DFT results

Calculations on Nb3CN2 in P-3m1 with PBE yield a volume of the unit cell (6 atoms) of 65.88 Å³.
With PET-OMat-S (machine-learned potential), we obtain for monoclinic HfGe₄SiN₈ in C2/m a unit cell volume (28 atoms) of 295.4 Å³.
Calculations on hexagonal intermetallic RbAu₅ in P6/mmm with r2SCAN yield a cell volume V of 131.8 Å³ and a number of formula units Z of 1.
Calculations on tetragonal intermetallic Ta₃Zr₅ in P4/mmm with PBEsol yield a unit cell volume of 161.6 Å³ and a number of formula units Z of 1.
Calculations on monoclinic sodium aluminum telluride Na₃AlTe₃ in C2/c with r2SCAN+rVV10 yield a unit-cell volume of 1805 Å³ and a number of formula units Z of 8.
With PBEsol, we obtain for B1 InN a cell volume V of 100.5 Å³ and a number of formula units Z of 4.
With HSE06, we obtain for orthorhombic Ge₅Si₃ in Amm2 a unit cell volume of 348.4 Å³ and a number of formula units Z of 2.
Calculations on rhombohedral intermetallic Fe₇Ni in R-3m with SevenNet-l3i5 (machine-learned potential) yield a unit cell volume (hexagonal axes) of 283.7 Å³ and a number of formula units Z of 3.
Calculations on carobbiite (KF) with PET-OMat-S (machine-learned potential) yield a unit-cell volume of 159.3 Å³ and a number of atoms in the cell of 8.
Calculations on Au2CdSiSeTe3 in Cm with SevenNet-l3i5 (machine-learned potential) yield a volume of the unit cell (16 atoms) of 490.5 Å³.
Calculations on tetragonal hafnium nickel silicide HfNi₂Si₂ in I4/mmm with r2SCAN yield a volume of the unit cell (Z = 2) of 133.4 Å³ and a volume per atom of 13.34 Å³.
With PET-OMAD-S (machine-learned potential), we obtain for Rb3W in Fm-3m a conventional cell volume (16 atoms) of 634.7 Å³.
With r2SCAN, we obtain for monoclinic intermetallic Mg₂Au₅ in C2/c a unit-cell volume (Z = 4) of 488.3 Å³ and a volume per atom of 17.44 Å³.
With HSE06, we obtain for tetragonal Cs₂PbF₂Br₄ in I4/mmm a unit-cell volume of 641.3 Å³ and a number of formula units Z of 2.
Calculations on tetragonal intermetallic BaAu₂Zn₂ in I4/mmm with r2SCAN+rVV10 yield a cell volume of 223.8 Å³, a number of formula units Z of 2 and a volume per atom of 22.38 Å³.
With r2SCAN, we obtain for tetragonal LiHfSiAs in P4/nmm a unit cell volume (Z = 2) of 130.9 Å³.
Calculations on cubic intermetallic GdAg₃ in Pm-3m with r2SCAN yield a unit-cell volume of 85.08 Å³, a number of formula units Z of 1 and a volume per atom of 21.27 Å³.
Calculations on orthorhombic intermetallic FeIr₅ in Cmmm with PBEsol yield a cell volume V (12 atoms) of 162.8 Å³.
With r2SCAN+rVV10, we obtain for orthorhombic TeF₆ in Pnma a conventional cell volume of 384.7 Å³ and a number of formula units Z of 4.
With PBE, we obtain for orthorhombic Pb₄HfZrSn₂O₁₂ in Amm2 a unit cell volume of 583.3 Å³, a number of formula units Z of 2 and a volume per atom of 14.58 Å³.
With optPBE-vdW, we obtain for tetragonal intermetallic ScZr₂Al in I-4m2 a unit-cell volume (8 atoms) of 169.7 Å³ and a volume per atom of 21.21 Å³.
Calculations on CdSbTe2Cl in C2/m with HSE06 yield a unit cell volume of 646.4 Å³ and a number of atoms in the cell of 20.
With r2SCAN+rVV10, we obtain for triclinic MgRu₃Os₃Al₂Si₇ in P-1 a unit-cell volume (32 atoms) of 448.3 Å³.
With MACE-MPA-0+D3(BJ) (machine-learned potential), we obtain for hexagonal niobium chloride NbCl₅ in P6₃/mmc a conventional cell volume (Z = 2) of 388.6 Å³ and a volume per atom of 32.38 Å³.
Calculations on B2 CoZr in Pm-3m with PBEsol (remark: not the ground state) yield a volume of the unit cell (2 atoms) of 30.94 Å³.
With r2SCAN, we obtain for orthorhombic K₂Ca₂CuO₂(CO₃)₂ in Ccce a cell volume V of 744.6 Å³, a number of atoms in the cell of 60 and a volume per atom of 12.41 Å³.
Calculations on trigonal ordered Ge₀.₇₅Sn₀.₂₅ in P-3m1 with PBEsol+SOC yield a unit cell volume (8 atoms) of 207.5 Å³.
Calculations on tetragonal KNbO₃ with PBE yield a unit-cell volume of 67.12 Å³ and a number of formula units Z of 1.
Calculations on tetragonal AgInSiSe₄ in I-4 with r2SCAN+rVV10 yield a unit cell volume (14 atoms) of 357.0 Å³ and a volume per atom of 25.50 Å³.
With PBEsol, we obtain for rhombohedral lithium iron oxide LiFeO₃ in R-3 a unit cell volume (hexagonal axes, 30 atoms) of 276.1 Å³.
With r2SCAN, we obtain for monoclinic yttrium hafnium niobium oxide YHf₂NbO₈ in C2 a unit-cell volume (24 atoms) of 281.0 Å³.
With SevenNet-0 (machine-learned potential), we obtain for orthorhombic cobalt platinum oxide CoPt₃O₆ in Cmmm (remark: not the ground state) a unit cell volume (Z = 2) of 232.9 Å³ and a volume per atom of 11.65 Å³.